Calculated properties

According to LDA, Ag substituting for Ca in CaTi<sub>2</sub>O<sub>4</sub> (Cmcm, No. 63) (1 in every 6 substituted) has a N(E) within ~0.4 eV of E<sub>F</sub> of 0.417 states/eV per atom. At the r2SCAN level, SrZr<sub>4</sub>CN<sub>4</sub> (R-3m, No. 166) shows a computed energy band gap of 0.00 eV. At the r2SCAN level, Ba2Pd3Ag (R-3m) shows an average interband contribution to Im(ε) in the 800–2500 nm range of 21. According to MACE-MPA-0 (machine-learned potential), AuCu3-type PuAl<sub>3</sub> (remark: not the ground state) has an average volume per atom of 19.5 Å³/atom. According to r2SCAN+rVV10, Sc<sub>5</sub>AsTe<sub>5</sub> (C2/m, No. 12) has a shear modulus of elasticity of 40.4 GPa, a Young's modulus E of 99.3 GPa, a lateral contraction ratio ν of 0.23, a crystal density of 5.44 g/cm³, a bulk modulus of 60.7 GPa and a universal anisotropy index A^U of 0.62. According to r2SCAN with HSE06 band edges, O on the F site in lead fluoride sulfate (Pb<sub>2</sub>(SO<sub>4</sub>)F<sub>2</sub>) (C2/c, No. 15) has a photoluminescence linewidth at 300 K for recombination of a conduction-band electron with the defect in charge state 0 of 0.67 eV. According to r2SCAN, Ti<sub>3</sub>CSb (Cmcm, No. 63) has an average interband contribution to Im(ε) in the 800–2500 nm range of 34. According to r2SCAN+rVV10, Ra<sub>4</sub>PbSe<sub>5</sub> (I4, No. 79) has a shortest Pb–Se distance of 2.84 Å and a shortest Ra–Se distance of 3.34 Å.